First-principles data

With DFT-PBEsol, we obtain for AlO4W in P21/c a density of states N(E) averaged over approximately E_F ± 0.4 eV of 0.465 states/eV per atom.